| compound | space group | functional | remark | result |
|---|---|---|---|---|
| SrAg4Au2 | Cmmm | DFT (r2SCAN) | - | unit cell volume (14 atoms) 294.7 Å³; volume per atom 21.05 Å³ |
| LuPtAl | Pnma, No. 62 | DFT (r2SCAN) | - | unit cell volume (Z = 4) 224.4 Å³ |
| Ag2CuNTe4 | P-421m | MACE-MPA-0 (machine-learned potential) | doubtful: it relaxed to a cell whose proportions differ from the given one's by over 8% | volume of the unit cell 427.9 Å³; number of atoms in the cell 16 |
| La3Ni2Ge2 | Immm, No. 71 | DFT-PBEsol | - | cell volume V (Z = 2) 318.6 Å³ |
| Sc4Au6CuAg | I4mm, No. 107 | SCAN+rVV10 | - | volume of the conventional unit cell (24 atoms) 419.3 Å³ |
| SrMg5Ge3 | Cmcm | DFT (r2SCAN) | - | volume of the conventional unit cell 829.4 Å³; number of formula units Z 4 |
| NaTl-type LiZn | Fd-3m | DFT-PBE | - | volume of the unit cell (Z = 8) 226.8 Å³; volume per atom 14.18 Å³ |
| InSnSb | P3m1, No. 156 | SevenNet-l3i5 (machine-learned potential) | - | unit cell volume 92.64 Å³; number of atoms in the cell 3 |
| TiSiO4 | P-3m1, No. 164 | DFT (r2SCAN) | - | conventional cell volume 242.0 Å³; number of formula units Z 2 |
| Cd2MgSe2Te | P3m1, No. 156 | DFT-PBEsol | - | cell volume 178.2 Å³; number of formula units Z 1; volume per atom 29.70 Å³ |
| rutile PdO2 | - | DFT (r2SCAN) | - | volume of the unit cell 64.20 Å³; number of formula units Z 2; volume per atom 10.70 Å³ |
| Ta2W2Ru | Fmmm, No. 69 | MACE-MPA-0 (machine-learned potential) | - | cell volume (Z = 4) 328.3 Å³ |
| rutile HfO2 | P4_2/mnm, No. 136 | WC | - | volume of the conventional unit cell 74.29 Å³; number of formula units Z 2 |
| Ca8Rh2Au | Cm | DFT (r2SCAN) | - | unit cell volume (Z = 2) 661.1 Å³; volume per atom 30.05 Å³ |
| LaAgSSe | R-3m, No. 166 | hybrid DFT (HSE06) | - | conventional cell volume (hexagonal axes, Z = 6) 614.6 Å³; volume per atom 25.61 Å³ |
| Al2Cu | Immm, No. 71 | DFT (r2SCAN) | - | unit cell volume 85.32 Å³; number of formula units Z 2 |
| Ga5N2P2As | Imm2, No. 44 | DFT-PBEsol | - | volume of the unit cell 331.0 Å³; number of atoms in the cell 20; volume per atom 16.55 Å³ |
| Al2GeSb2 | Imm2, No. 44 | r2SCAN+rVV10 | - | volume of the conventional unit cell (20 atoms) 557.8 Å³ |
| SrFe2Sb2 | P-3m1, No. 164 | hybrid DFT (HSE06) | doubtful: it relaxed to a cell whose proportions differ from the given one's by over 8% | unit cell volume 131.9 Å³; number of formula units Z 1 |
| c-BN | - | hybrid DFT (HSE06) | - | unit cell volume 46.57 Å³; number of atoms in the cell 8 |
| Ti2O(PO4)2·H2O | P2_1, No. 4 | DFT (r2SCAN) | - | volume of the unit cell (32 atoms) 343.7 Å³ |
| Na4H4TeSSe2 | Cm, No. 8 | PET-OMat-S+D3(BJ) (machine-learned potential) | - | unit cell volume (Z = 2) 456.2 Å³; volume per atom 19.01 Å³ |
| LaEuV2O8 | I-4m2, No. 119 | DFT-PBEsol | - | volume of the unit cell (24 atoms) 345.5 Å³ |
| In3Ga2PAs4 | Cm, No. 8 | DFT-PBEsol | - | unit-cell volume 506.0 Å³; number of formula units Z 2 |